Simulation summary

Calculations on Cd3HgTe4 in P-43m (temperature: 300, mass of: Hg, mass: 112.4) with Boltzmann equation in r2SCAN+rVV10, with Hg's mass set to 112.4 yield a r2SCAN Boltzmann-transport lattice thermal conductivity κ_lat at 300 K, averaged over x, y and z, with the mass of one element artificially changed of 1.79 W/m-K, a maximum directional κL at 300 K from the r2SCAN phonon Boltzmann transport equation with one element's mass modified of 1.79 W/m-K, a minimum over directions of the lattice thermal conductivity κl at 300 K from r2SCAN Boltzmann transport with mass substitution on one element of 1.79 W/m-K, a lattice thermal conductivity anisotropy κ_max/κ_min at 300 K with one element's mass changed (BTE, r2SCAN) of 1.00, a r2SCAN BTE isotope-pure κph at T = 300 K, averaged over directions, with one element assigned a different mass of 1.79 W/m-K and a mean fractional linewidth ⟨Γ/ω⟩ at T = 300 K from the phonon BTE (r2SCAN, one element assigned a different mass) of 4.34 %.
Calculations on As2CaSr2 in P-3m1 with WC yield a directionally averaged hole effective mass (harmonic mean) of 0.230 mₑ.
Calculations on Pd7PtIn2Al2 in Pm with r2SCAN+rVV10 yield a density ρ of 11.06 g/cm³, an E_compound − E_competing phases of 20 meV per atom, a cohesive energy of 4.87 eV/atom and a N(EF) of 0.40 per eV per atom.
Calculations on Au4Cu3Mn2 in C2/m with DFT-r2SCAN yield a net magnetization of 0.96 μ_B/atom.
With r2SCAN+rVV10, we obtain for AuInTe2 in I-42d a shear modulus of 15.3 GPa and a tensile modulus of 42 GPa.
Calculations on electrons in luzonite-type In3GaAs4 in P-43m with r2SCAN with spin–orbit coupling (remark: The undoped crystal's own electrons and holes change the coefficient by 10 μV/K or more up to 10¹⁸ per cm³ at 600 K and up to 10¹⁸ at 900 K, and the second set's often at heavier doping and lower temperature too. Those values hang on the gap, and on giving electrons and holes the same relaxation time. r2SCAN usually makes a gap too narrow. HSE06 gives these bands a gap of 0.48 eV) yield a S at carrier concentration 1e+18 cm⁻³ and T = 600 K of -132 μV/K and a S at carrier concentration 1e+19 cm⁻³ and T = 600 K of -66 μV/K.
With DFT-r2SCAN, we obtain for the (10-10) face of GeMn3Sc2 in P63/mmc (4.2 Å thick film) a net magnetization of 1.19 μ_B/atom.
With DFT-r2SCAN, we obtain for AlInLa2Ni2 in Cm an average interband dielectric loss factor ε″ over the 800–2500 nm band of 32.
With DFT-r2SCAN, we obtain for Ni3N in P6322 a shear modulus of 80 GPa and a tensile modulus of 213 GPa.
With BEEF-vdW, we obtain for hcp terbium metal (remark: 4f moments left out) a net magnetization of 0.00 μ_B/atom. As measured, Tb (P63/mmc) has a saturation moment per atom of 9.25 μB.
Calculations on FeNiSb2Ti2 in R3m (for T = 300 K) with DFT-r2SCAN yield a phonon thermal conductivity (κph) of 17 W/m-K, an isotopically pure lattice thermal conductivity of 17 W/m-K, a lattice thermal conductivity of a polycrystal with 100 nm grains of 9.0 W/m-K, a phononic thermal diffusivity of 7.6 mm²/s, a ρc_v of 2.23 MJ/(m³ K) and a mode-heat-capacity-weighted average anharmonic linewidth as a percentage of frequency of 0.46.
With r2SCAN+D3(BJ), we obtain for BiBr2SbTe2 in Pm (cell parameters taken from BiSbTe2I2) a lowest optical phonon frequency at Γ (imaginary shown as negative) of 42.66 cm-1.
Calculations on Ba2IrO5 in Pnma with r2SCAN (on a learned potential's structures, which DFT didn't relax again where its forces were small, with any size correction from that potential's own relaxations) (remark: here with no correction for the supercell's size) yield a V_O hopping barrier E_mig for the easiest percolating pathway of 0.41 eV.
With DFT-r2SCAN, we obtain for AgBaGa2Si in Imm2 an average partial charge on barium by Bader partitioning of 1.22 e, an average partial charge on silver by Bader partitioning of -0.41 e, an average partial charge on gallium by Bader partitioning of -0.11 e and an average partial charge on silicon by Bader partitioning of -0.58 e.
Calculations on HgO2Zn in R-3m with DFT-HSE06 yield a computed bandgap energy of 2.23 eV.
With DFT-r2SCAN, we obtain for AgIr2Ru4 in Imm2 a maximum first-shell bond length around silver of 2.851 Å.